AsPd4Sn (#11) by DFT-r2SCAN -> heat of formation -0.42 eV atom⁻¹
CdMg3S3Se (#38) by LAK -> heat of formation -1.44 eV atom⁻¹
FeSi2Ti2 (#127) by BEEF-vdW (remark: doubtful: it includes the strain energy of another functional's geometry) -> heat of formation -0.66 eV atom⁻¹
Sr4PdAg3 (R-3m) by DFT (LDA) -> heat of formation -0.31 eV atom⁻¹